DFT results

Within GGA-PBEsol, tetragonal SrC2 in I4/mmm (-1% uniaxial strain along [110]) is found to have a strain energy E<sub>s</sub> of 0.686 meV per atom and a tension-positive uniaxial stress of -1.037 GPa.
Within PET-MAD-S 1.6 (machine-learned potential), hcp rhenium in P6<sub>3</sub>/mmc, hexagonal ((0001) in-plane biaxial strain of +1.2%) is found to have a strain energy E<sub>s</sub> of 5.980 meV per atom and a mean biaxial stress (tension positive) of 5.189 GPa.
zinc-blende InP in F-43m (+0.75% biaxial strain in the (001) plane) was studied in GFN1-xTB (tight binding), where its strain energy E<sub>s</sub> equals 0.715 meV per atom and its mean biaxial stress (tension positive) equals 0.579 GPa.
body-centered cubic molybdenum (uniaxial strain ∥ [111]: +3%, transverse dimensions constant) was studied in spline MEAM (force field), where its strain energy E<sub>s</sub> equals 15.68 meV per atom and its tension-positive uniaxial stress equals 10.41 GPa.
cubic zinc selenide (ε_[111] = +2%, uniaxial) was studied in r2SCAN meta-GGA, where its strain energy E<sub>s</sub> equals 2.679 meV per atom and its tension-positive uniaxial stress equals 2.016 GPa.
Within PET-MAD-S 1.6 (machine-learned potential), ordered AlP<sub>0.5</sub>As<sub>0.5</sub> in P3m1, trigonal ((0001) in-plane biaxial strain of +1.2%) is found to have a strain energy E<sub>s</sub> of 3.385 meV per atom and a mean biaxial stress (tension positive) of 2.042 GPa.
Within PET-OMat-S (machine-learned potential), SnSi3 in P-4m2 (+1.5% biaxial strain in the (001) plane) is found to have a strain energy E<sub>s</sub> of 3.969 meV per atom and a mean biaxial stress (tension positive) of 1.780 GPa.
ordered Sn<sub>0.2</sub>Si<sub>0.8</sub>C in R3m, rhombohedral (ε_[0001] = +1.6%, uniaxial) was studied in MACE-MPA-0 (machine-learned potential), where its strain energy E<sub>s</sub> equals 3.677 meV per atom and its tension-positive uniaxial stress equals 6.270 GPa.
InBPSb in R3m (+3% biaxial strain in the (0001) plane, other dimensions held) was studied in PET-MAD-S 1.6 (machine-learned potential), where its strain energy E<sub>s</sub> equals 19.65 meV per atom and its mean biaxial stress (tension positive) equals 4.574 GPa.
3C-silicon carbide ((001) in-plane biaxial strain of +0.5%) was studied in PET-MAD-S 1.6 (machine-learned potential), where its strain energy E<sub>s</sub> equals 0.630 meV per atom and its mean biaxial stress (tension positive) equals 1.936 GPa.
InGaAlP3 in P3m1 (+2.25% biaxial strain in the (11-20) plane) was studied in GFN1-xTB (tight binding), where its strain energy E<sub>s</sub> equals 9.663 meV per atom and its mean biaxial stress (tension positive) equals 2.933 GPa.
Within GGA-PBEsol, potassium fluoride (KF) in Fm-3m, cubic ((001) in-plane biaxial strain of +2%) is found to have a strain energy E<sub>s</sub> of 2.661 meV per atom and a mean biaxial stress (tension positive) of 1.383 GPa.
KTaO3 in Pm-3m (-3.6% biaxial strain in the (001) plane, other dimensions held) was studied in CHGNet 0.3.0 (machine-learned potential), where its strain energy E<sub>s</sub> equals 56.58 meV per atom and its mean biaxial stress (tension positive) equals -21.35 GPa.
Within MACE-MPA-0+D3(BJ) (machine-learned potential), rutile SnO2 in P42/mnm (-3% biaxial strain in the (001) plane) is found to have a strain energy E<sub>s</sub> of 20.56 meV per atom and a mean biaxial stress (tension positive) of -9.304 GPa.
ordered Ge<sub>0.2</sub>Si<sub>0.8</sub> in R3m, rhombohedral (+2% biaxial strain in (10-10), no Poisson relaxation) was studied in PET-OMAD-S (machine-learned potential), where its strain energy E<sub>s</sub> equals 10.08 meV per atom and its mean biaxial stress (tension positive) equals 3.754 GPa.
Within PET-OMAD-S (machine-learned potential), NaCl-type yttrium monosulfide ((001) in-plane biaxial strain of +1.6%) is found to have a strain energy E<sub>s</sub> of 7.877 meV per atom and a mean biaxial stress (tension positive) of 3.719 GPa.
ordered Ge<sub>0.75</sub>Si<sub>0.25</sub> in P3m1, trigonal ((0001) in-plane biaxial strain of -1.5%) was studied in GFN1-xTB (tight binding), where its strain energy E<sub>s</sub> equals 5.398 meV per atom and its mean biaxial stress (tension positive) equals -2.489 GPa.
galena (lead sulfide) in Fm-3m, cubic (+3% biaxial strain in (001), no Poisson relaxation) was studied in GGA-PBE, where its strain energy E<sub>s</sub> equals 18.86 meV per atom and its mean biaxial stress (tension positive) equals 3.477 GPa.
Ni<sub>2</sub>Al<sub>3</sub> in R-3m, rhombohedral (ε_[0001] = +2%, uniaxial) was studied in EAM (force field), where its strain energy E<sub>s</sub> equals 2.666 meV per atom and its tension-positive uniaxial stress equals 3.003 GPa.
Within PET-OMat-S+D3(BJ) (machine-learned potential), chalcopyrite copper aluminum disulfide (ε_[001] = +1%, uniaxial) is found to have a strain energy E<sub>s</sub> of 0.316 meV per atom and a tension-positive uniaxial stress of 0.578 GPa.
Within MACE-MPA-0 (machine-learned potential), Ruddlesden–Popper Nb<sub>2</sub>SrLi<sub>2</sub>O<sub>7</sub> in I4/mmm, tetragonal ((001) in-plane biaxial strain of -3%) is found to have a strain energy E<sub>s</sub> of 21.60 meV per atom and a mean biaxial stress (tension positive) of -9.546 GPa.
Within rigid-ion Morse (force field), ilmenite-type zinc metatitanate ((11-20) in-plane biaxial strain of -1.2%) is found to have a strain energy E<sub>s</sub> of 3.063 meV per atom and a mean biaxial stress (tension positive) of -4.036 GPa.
rock-salt lithium iodide (ε_[001] = +1%, uniaxial) was studied in GGA-PBEsol, where its strain energy E<sub>s</sub> equals 0.250 meV per atom and its tension-positive uniaxial stress equals 0.358 GPa.
alpha-zirconium (uniaxial strain ∥ [11-20]: +2.4%, transverse dimensions constant) was studied in MEAM (force field), where its strain energy E<sub>s</sub> equals 5.953 meV per atom and its tension-positive uniaxial stress equals 3.335 GPa.